## FePt2Pd6 in C2/m, monoclinic
EAM (force field) results
volume of the unit cell (Z = 2): 258.3 Å³